Q: What does r²SCAN give for CaRhIr [Imma]?
A: The energy above hull is 3 meV/atom, the cohesive energy is 5.38 eV/atom, the states at Fermi level is 0.83 per eV per atom, the unenhanced Sommerfeld coefficient is 5.91 mJ/(mol K²), the density is 10.49 g/cm³ and the formation energy with spin-orbit coupling is -0.500 eV/atom.

Task: estimate the r²SCAN result for orthorhombic Au3Ca2Sb [Pmm2].
Answer: energy above hull 50 meV/atom, cohesive energy 3.62 eV/atom, states at Fermi level 0.35 per eV per atom, unenhanced Sommerfeld coefficient 4.92 mJ/(mol K²), density 9.43 g/cm³ and formation energy with spin-orbit coupling -0.797 eV/atom

Q: What does r2SCAN+rVV10 give for orthorhombic Ag2Na2Br5 [Ima2]?
A: The energy above hull is 65 meV/atom, the cohesive energy is 2.72 eV/atom, the states at Fermi level is 0.36 per eV per atom, the unenhanced Sommerfeld coefficient is 7.56 mJ/(mol K²) and the density is 4.35 g/cm³.

Q: What does r²SCAN give for orthorhombic Ga4Pt4La3 [Immm]?
A: The energy above hull is 0.0 meV/atom, the cohesive energy is 5.29 eV/atom, the states at Fermi level is 0.47 per eV per atom, the unenhanced Sommerfeld coefficient is 12.1 mJ/(mol K²), the density is 10.89 g/cm³ and the formation energy with spin-orbit coupling is -1.100 eV/atom.